Computed values

FeCoGe4 [I4/mcm] was studied in r²SCAN, where its Fe 3d PDOS at EF (states/eV/Fe atom) equals 0.84, its Co 3d PDOS at EF (states/eV/Co atom) equals 0.66, its Ge 4s PDOS at EF (states/eV/Ge atom) equals 0.037 and its Ge 4p PDOS at EF (states/eV/Ge atom) equals 0.13.

Within r²SCAN with HSE06 band edges, interstitial F in SrSc2F8 [C2/m] is found to have a ZPL energy for electron capture by the 0 charge state of 5.93 eV, a Franck–Condon shift for electron capture at charge 0 of 2.17 eV, an emission maximum assuming radiative electron capture by a center of charge 0 of 3.76 eV and a PL band width W(300 K) for electron capture by the 0 state of 0.89 eV.

RaSrCu2O4 [P4/mmm] was studied in Boltzmann equation in r²SCAN+U, where its κC/(κP + κC) at room temperature (r2SCAN+U phonon BTE) equals 5.34 % and its average phonon linewidth-to-frequency ratio at room temperature from the Boltzmann transport equation with r2SCAN+U equals 3.17 %.

Within r²SCAN+SOC, electrons in MgCd2ZnSe4 [I-4] is found to have a Seebeck coefficient at 600 K and a carrier concentration of 1e+18 cm⁻³ of -339 uV/K, a Seebeck coefficient at 600 K and a carrier concentration of 1e+19 cm⁻³ of -159 uV/K and a Seebeck coefficient at 600 K and a carrier concentration of 1e+20 cm⁻³ of -49 uV/K.

Within r²SCAN, PbHg2UO6 [R-3] is found to have an E_above_hull of 91 meV/atom, an E_coh of 4.30 eV atom⁻¹, a density of 9.95 g/cm³ and a spin-orbit-corrected formation energy per atom of -1.663 eV atom⁻¹.

CaAc2O4 [I4/mmm] was studied in SevenNet-0 (machine-learned potential), where its minimum optical phonon frequency ω_min at the Γ point (imaginary modes negative) equals -61.53 cm-1.

Within r²SCAN+rVV10, PbFCl-type calcium fluorobromide is found to have an energy separation between the two highest valence bands of 0.00 eV.

Within r²SCAN+rVV10, amorphous In43Ge22Sn19Si16 oxide (remark: a learned potential made the glass) is found to have a density of 5.54 g/cm³.